Simulation summary

Sr₅Cu₄ (P6₃/mcm, No. 193)
functional: DFT-r2SCAN
energy above hull: 207 meV/atom
cohesive energy: 2.59 eV/atom
states at Fermi level: 0.73 per eV per atom
unenhanced Sommerfeld coefficient: 15.57 mJ/(mol K²)
density: 4.13 g/cm³

RuPt(110) slab (P4/nmm, No. 129), 3.8-Å-thick slab
functional: PBEsol+DMFT
electronic heat capacity coefficient γ: 8.732 mJ/(mol K²)

Nb₃Cu₅ (P4/mmm, No. 123)
functional: PBEsol+DMFT
electronic heat capacity coefficient γ: 16.992 mJ/(mol K²)

Co₃Pt (I4/mmm, No. 139)
functional: PBEsol+DMFT
electronic heat capacity coefficient γ: 58.48 mJ/(mol K²)

Ti₂NiAg (Fm-3m, No. 225)
functional: PBEsol+DMFT
electronic heat capacity coefficient γ: 22.952 mJ/(mol K²)

stoichiometric PtIn
functional: DFT-r2SCAN
volume change on forming from the elements: -9.27 %
heat of formation: -110.2 kJ/mol
energy above competing phases: 4.0 kJ/mol
Young's modulus: 132 GPa
bulk modulus: 146 GPa
shear modulus: 49 GPa

TaPd₅As (P4/mmm, No. 123)
functional: DFT-r2SCAN
energy above hull: 46 meV/atom
cohesive energy: 4.87 eV/atom
states at Fermi level: 0.57 per eV per atom
unenhanced Sommerfeld coefficient: 9.45 mJ/(mol K²)
density: 11.7 g/cm³
formation energy with spin-orbit coupling: -0.390 eV/atom

VAgGa (P4/nmm, No. 129)
functional: DFT-r2SCAN
energy above hull: 88 meV/atom
cohesive energy: 3.57 eV/atom
states at Fermi level: 0.46 per eV per atom
unenhanced Sommerfeld coefficient: 3.27 mJ/(mol K²)
density: 8.26 g/cm³

CoAuInSb (P2/m, No. 10)
functional: PBEsol+DMFT
electronic heat capacity coefficient γ: 7.404 mJ/(mol K²)

Na₂Hf₂ZrS₆ (C2/m, No. 12)
functional: DFT-r2SCAN
energy above hull: 8 meV/atom
cohesive energy: 5.25 eV/atom
states at Fermi level: 0.34 per eV per atom
unenhanced Sommerfeld coefficient: 8.8 mJ/(mol K²)
density: 4.87 g/cm³
formation energy with spin-orbit coupling: -1.764 eV/atom

YCoC₂ (Amm2, No. 38)
functional: DFT-r2SCAN
lowest optical phonon at the zone centre (negative if imaginary): 190.5 cm⁻¹
mean linear thermal expansion coefficient at 300 K: 6.976 10⁻⁶/K
mean Grüneisen parameter at 300 K: 1.376
heat capacity at constant pressure at 300 K: 74.96 J/(mol K)
entropy at 298.15 K: 74.80 J/(mol K)

Ti6GaAl (P-6m2)
functional: DFT-r2SCAN
energy above hull: 0.0 meV/atom
cohesive energy: 4.64 eV/atom
states at Fermi level: 0.38 per eV per atom
unenhanced Sommerfeld coefficient: 7.20 mJ/(mol K²)
density: 4.86 g/cm³

Ba₃Au₄In₇ (C2/m, No. 12)
functional: DFT-r2SCAN
energy above hull: 47 meV/atom
cohesive energy: 3.21 eV/atom
states at Fermi level: 0.55 per eV per atom
unenhanced Sommerfeld coefficient: 18.3 mJ/(mol K²)
density: 8.89 g/cm³
formation energy with spin-orbit coupling: -0.605 eV/atom

VMoFe₂ (P4/mmm, No. 123)
functional: DFT-r2SCAN
energy above hull: 186 meV/atom
cohesive energy: 4.83 eV/atom
states at Fermi level: 0.63 per eV per atom
unenhanced Sommerfeld coefficient: 5.88 mJ/(mol K²)
density: 8.12 g/cm³

Sr4ScIn5 (P4/mmm)
functional: DFT-r2SCAN
energy above hull: 46 meV/atom
cohesive energy: 2.84 eV/atom
states at Fermi level: 0.52 per eV per atom
unenhanced Sommerfeld coefficient: 12.3 mJ/(mol K²)
density: 5.23 g/cm³

YNiIn (Pnma, No. 62)
functional: DFT-r2SCAN
energy above hull: 19 meV/atom
cohesive energy: 4.25 eV/atom
states at Fermi level: 0.58 per eV per atom
unenhanced Sommerfeld coefficient: 4.08 mJ/(mol K²)
density: 7.22 g/cm³